Simulation summary

Na4SnSe4 (P-421c) by r2SCAN+rVV10 and r2SCAN => centre of the most intense infrared absorption band 194 cm^-1, integrated IR intensity (strongest peak) 218 km/mol, total infrared absorption intensity 1339 km/mol, highest longitudinal-optic (LO) polar mode frequency 253 cm^-1
Y<sub>2</sub>AgBiO<sub>6</sub> (R3, rhombohedral) by DFT (r2SCAN) => centre of the most intense infrared absorption band 307 cm^-1, integrated IR intensity (strongest peak) 1590 km/mol, total infrared absorption intensity 7341 km/mol, highest longitudinal-optic (LO) polar mode frequency 595 cm^-1